Computed values

- Ti3V2O9 (C2/c): r2SCAN+U shear modulus 100 GPa, Young's modulus 260 GPa
- monoclinic GeS3Si2Y6 (C2/m, #12): DFT (r2SCAN) shear modulus 47.0 GPa, Young's modulus 116 GPa, Poisson ratio 0.24, density 4.47 g/cm³, hydrostatic bulk modulus 74.7 GPa, universal anisotropy index 0.67
- orthorhombic Fe6Ga6Tb (Immm, #71): DFT (r2SCAN) shear modulus 72 GPa, Young's modulus 181 GPa
- LaSc4Pd5 (P4/mmm): DFT (r2SCAN) shear modulus 36.7 GPa, Young's modulus 99.0 GPa, Poisson ratio 0.35, density 7.43 g/cm³, hydrostatic bulk modulus 109 GPa, universal anisotropy index 0.22
- α-silver(II) sulfate (C2/c, #15): DFT (r2SCAN) shear modulus 20.9 GPa, Young's modulus 52.3 GPa, Poisson ratio 0.25, density 4.30 g/cm³, hydrostatic bulk modulus 29.7 GPa, universal anisotropy index 2.4
- monoclinic Br9C2CaPr5 (Cm, #8): DFT (r2SCAN) shear modulus 11 GPa, Young's modulus 29 GPa
- orthorhombic As2NiRb2 (Cmcm, #63): r2SCAN+rVV10 shear modulus 13.3 GPa, Young's modulus 33.7 GPa, Poisson ratio 0.27, density 4.48 g/cm³, hydrostatic bulk modulus 24.3 GPa, universal anisotropy index 0.90
- cubic perovskite EuH3Pd: DFT (r2SCAN) shear modulus 40.4 GPa, Young's modulus 106 GPa, Poisson ratio 0.31, density 7.98 g/cm³, hydrostatic bulk modulus 95.4 GPa, universal anisotropy index 0.01
- orthorhombic Ga8La3Mg3 (Immm, #71): DFT (r2SCAN) shear modulus 41.1 GPa, Young's modulus 102 GPa, Poisson ratio 0.24, density 5.80 g/cm³, hydrostatic bulk modulus 64.9 GPa, universal anisotropy index 0.60
- orthorhombic Nb3O8V3 (Pmn2_1, #31): r2SCAN+U shear modulus 116 GPa, Young's modulus 283 GPa
- tetragonal Ge3SnSr2Zn4 (P-4m2, #115): DFT (r2SCAN) shear modulus 32.2 GPa, Young's modulus 82.3 GPa, Poisson ratio 0.28, density 6.07 g/cm³, hydrostatic bulk modulus 62.3 GPa, universal anisotropy index 0.16
- orthorhombic AlPd2Pr (Pnma, #62): DFT (r2SCAN) shear modulus 31.8 GPa, Young's modulus 86.4 GPa, Poisson ratio 0.36, density 8.07 g/cm³, hydrostatic bulk modulus 99.3 GPa, universal anisotropy index 0.54